We ran r²SCAN on Ta3WNi2N (Fd-3m) (partner: Ag(111)) and found that its work of adhesion to Ag(111) by r2SCAN is 2.86 J/m². When CrF4 (I41md) is calculated with HSE06, the sizes of the largest moments within atomic spheres (Cr) is 1.57 μB. We ran BEEF-vdW on Sr3Mg2Li2As4 (P-3m1) and found that its mean electron mass is 0.40 m_e. When a neutral Al vacancy in hexagonal YAu2Al3 (P6/mmm, no. 191) (54-atom cell, from the pure elements) is calculated with r2SCAN+SOC (remark: doubtful), the defect formation energy is 0.86 eV. When a Ga antisite on the Y site in orthorhombic Ba2YGaTe5 (Cmc2_1, no. 36) is calculated with DD-RSH-CAM, the transition level above valence band (+2/0) is 0.08 eV and the transition level below conduction band (+2/0) is 1.27 eV. We ran HSE06+SOC on hole transport in orthorhombic Cs2SiAs2 (Ibam, no. 72) and found that its highest power factor over relaxation time (300 K) is 4.2 ×10¹⁰ W/(m K² s), its highest power factor over relaxation time (600 K) is 12 ×10¹⁰ W/(m K² s) and its highest power factor over relaxation time (900 K) is 19 ×10¹⁰ W/(m K² s). We ran r2SCAN+rVV10 with HSE06 band edges on a Si dopant on an Al site in orthorhombic GaAl4Sb5 (Imm2, no. 44) (site 4d at 0 0.4 0.0, in the growth that favours it most) (remark: further charges may be stable) and found that its formation energy with Fermi level at valence band top (charge +1) is 0.08 eV, its formation energy with Fermi level at valence band top (charge 0) is 1.47 eV and its formation energy with Fermi level at valence band top (charge -1) is 2.85 eV. When interstitial Sr in orthorhombic strontium hexafluorozirconate (SrZrF6) (Cmme, no. 67) is calculated with HSE06 (remark: further charges may be stable), the transition level above valence band (+2/+1) is 6.90 eV, the transition level below conduction band (+2/+1) is 1.82 eV and the transition level above valence band (+1/0) is 8.22 eV. We ran r2SCAN+rVV10 on orthorhombic RuI3Cl (Cmcm, no. 63) and found that its electron mass (along c) is 0.71 m_e, its electron mass (along b) is 0.82 m_e and its electron mass (along a) is 1.5 m_e. We ran GGA-PBEsol on KTlO2 (P-3m1) and found that its lowest optical phonon at the zone centre (negative if imaginary) is 68.73 cm⁻¹. We ran r2SCAN+rVV10 on monoclinic Rb3Pu2ZrSe6 (C2/m, no. 12) and found that its electrons per atom (filled shells, Rb 4p) is 6.0, its band centre from the Fermi level (filled shells, Rb 4p) is -12.48 eV, its electrons per atom (filled shells, Pu 6d) is 1.9, its electrons per atom (filled shells, Pu 5f) is 5.5, its band centre from the Fermi level (filled shells, Pu 5f) is -0.99 eV and its electrons per atom (filled shells, Zr 4d) is 2.6. When monoclinic AgCrHfS4 (Cm, no. 8) is calculated with r2SCAN and PBEsol+U, the largest longitudinal e is 0.49 C/m² and the size of hydrostatic d is 11.6 pC/N. We ran GGA-PBEsol on Be2CdHgS4 (I-4) and found that its volume is 18.7 Å³/atom. We ran r2SCAN+rVV10 on Cs2NpO2Br4 (C2/m) and found that its energy above hull is 7 meV/atom, its cohesive energy is 4.20 eV/atom, its density is 4.98 g/cm³ and its formation energy with spin-orbit coupling is -2.198 eV/atom. When Mo3Pt (Pm-3n) is measured, the superconducting temperature is 4.56 K (A15). We ran PBEsol+SOC on Cr3Si-type Mo3Pt and found that its electron phonon coupling lambda is 1.04, its three lowest branches share of lambda is 39 %, its superconducting temperature is 9.0 K, its superconducting temperature anisotropic is 10 K, its superconducting temperature by McMillan's formula is 9.2 K and its superconducting temperature by Allen and Dynes formula is 9.8 K. We ran r2SCAN+D3(BJ)-ATM on tetragonal MgRh4Zn2In (P4/mmm, no. 123) and found that its density of states within about 0.4 eV of the Fermi level is 0.473 states/eV per atom. When PbMn3(PO4)3 (Imma) is calculated with r2SCAN+U, the Neel temperature is 41 K, the mean field temperature is 77 K, the Curie Weiss temperature is 46 K, the magnon bandwidth is 18 meV, the fastest magnon speed is 0.86 km/s and the slowest magnon speed is 0.43 km/s. We ran HSE06 on interstitial Li in Sr2Sn (Pnma) and found that its transition level above valence band (+1/0) is 0.59 eV and its transition level below conduction band (+1/0) is 0.00 eV. We ran r²SCAN on hexagonal beryllium monosulfide (BeS) (P6_3mc, no. 186) (remark: signs depend on the cell's orientation) and found that its piezoelectric strain coefficient (d15) is 2.1 pC/N, its piezoelectric strain coefficient (d31) is 0.8 pC/N and its piezoelectric strain coefficient (d33) is -1.6 pC/N. When orthorhombic Ag2ClF (Cmce, no. 64) is calculated with r²SCAN, the energy above hull is 38 meV/atom, the cohesive energy is 2.84 eV/atom and the density is 5.64 g/cm³. We ran r²SCAN on Ca7Ge3N2 (Cmmm) and found that its density is 3.28 g/cm³, its energy above competing phases is -8 meV/atom, its cohesive energy is 3.84 eV/atom and its states at Fermi level is 0.16 per eV per atom. When monoclinic AuInGeSe2S2 (C2, no. 5) (+0.8% uniaxial strain along [100]) is calculated with PBEsol0, the calculated band gap is 2.31 eV. We ran r2SCAN with HSE06 band edges on a Ga antisite on the Al site in monoclinic GaAl2P3 (Cc, no. 9) (site 4a at 0.5 0.08 0.5, in the growth that favours it most) and found that its formation energy with Fermi level in mid gap is 0.00 eV. When the (11-20) surface of B5P2AsSb2 (R3m) (3.4 Å film) is calculated with GGA-PBEsol, the surface ionization energy is 5.40 eV.